Computed values

When the (001) surface of Sr2PdO3 (Immm) is calculated with r²SCAN+rVV10, the surface energy is 0.89 J/m².

When a (20-21) slab of Hg6LuCa (P-6m2) is calculated with r2SCAN, the surface energy is 0.62 J/m².

We ran r²SCAN+rVV10 on the (10-11) surface of Sn3Te4 (R-3m) (ending in Te over Sn and Te) and found that its surface energy is 0.45 J/m².

We ran r2SCAN on a (001) slab of Mn2Li6ON2S (P-1) and found that its surface energy is 0.59 J/m².

We ran r²SCAN+U on a (11-1) slab of VHfF6 (C2/m) (terminated by a half-occupied layer of F over F, HfVF2, F, 2 F and F) and found that its surface energy is 0.47 J/m².

When a (010) slab of wurtzite-stannite CdCu2SiS4 (terminated by 2 S over 2 Cu) is calculated with r2SCAN, the surface energy is 0.24 J/m².

We ran r2SCAN on a (211) slab of D03 GaFe3 and found that its surface energy is 2.03 J/m².

We ran r2SCAN on a (021) slab of Ag2S (silver sulphide) (Cmcm) (remark: perhaps lowered by a distortion) and found that its surface energy is 0.31 J/m².

We ran r2SCAN on the (010) surface of MgBe2Te3 (Cc) and found that its surface energy is 0.40 J/m².

When the (001) surface of Rb4La4Ta7TcO28 (Cm) is calculated with r2SCAN, the surface energy is 0.26 J/m².

We ran r2SCAN on a (110) slab of Na7EuBe8SiO32As7 (I-4) (remark: may be polar) and found that its surface energy is 1.08 J/m².

We ran r2SCAN on a (0001) slab of GaCuMn (P6_3/mmc) and found that its surface energy is 1.49 J/m².

When a (001) slab of RhNb (Pmma) (9.6 Å slab) is calculated with PET-OMat-S (machine-learned potential), the surface energy is 2.05 J/m².

When a (100) slab of In2PdBa3 (Pnma) is calculated with r2SCAN, the surface energy is 0.43 J/m².

We ran r2SCAN on a (010) slab of Pt7Nd3Sb4 (C2/m) (terminated by Pt7Nd3Sb4 over Pt7Nd3Sb4) and found that its surface energy is 1.10 J/m².

When a (010) slab of GaZn3Ca2 (Cm) (terminated by GaZn3Ca2 over GaZn3Ca2) is calculated with r2SCAN, the surface energy is 1.03 J/m².

When the (10-10) surface of Ba3Zn3(TeO6)(PO4)2 (P321) is calculated with r²SCAN+rVV10, the surface energy is 0.80 J/m².

When a (023) slab of CdCs2Ge4 (Fddd) is calculated with r2SCAN, the surface energy is 0.15 J/m².

When a (10-2) slab of ZrHf3O8 (P-1) (terminated by 4 O over 2 O) is calculated with r2SCAN, the surface energy is 1.59 J/m².

When a (11-20) slab of V3Bi2Cs3O12 (R3c) is calculated with r2SCAN, the surface energy is 0.33 J/m².

When a (100) slab of GeTe2 (germanium ditelluride) (I-42d) is calculated with r2SCAN, the surface energy is 0.30 J/m².

When a (10-10) slab of WHf3C4 (P6_3/mmc) is calculated with r2SCAN, the surface energy is 2.59 J/m².

We ran r2SCAN on a (0001) slab of GaSrGeH (P3m1) (remark: may be polar) and found that its surface energy is 0.69 J/m².

We ran N12 on a (001) slab of ZnAgPd3 (C2/m) (21.1 Å slab) (remark: doubtful: it includes the strain energy of another functional's geometry) and found that its surface energy is 1.38 J/m².